Computed values

compound, space group, theory, result
Ti4CN3, Pm-3m, DFT (r2SCAN), cell volume V 76.96 Å³; number of formula units Z 1; volume per atom 9.620 Å³
Pd2SnSe3, "P-3m1, #164", DFT (PBEsol), volume of the unit cell 244.2 Å³; number of formula units Z 2
Ca3Y8N9H2, "C2/m, #12", r²SCAN+rVV10, cell volume 651.6 Å³; number of formula units Z 2
CoPdCu2N, "P4/mmm, #123", DFT (PBEsol), unit cell volume 54.74 Å³; number of atoms in the cell 5
DyMnGe3, "P63/mmc, #194", DFT (PBE), cell volume V (Z = 2) 180.4 Å³
Zn2Si2Bi3Sb, "C2, #5", DFT (LDA), volume of the conventional unit cell (Z = 2) 464.3 Å³; volume per atom 29.02 Å³
Ta16CuGa7C4, "R3m, #160", DFT (r2SCAN), cell volume V (hexagonal axes) 1247 Å³; number of atoms in the cell 84; volume per atom 14.84 Å³
Li4SeO5, "C2/c, #15", hybrid DFT (HSE06), unit cell volume (Z = 4) 384.8 Å³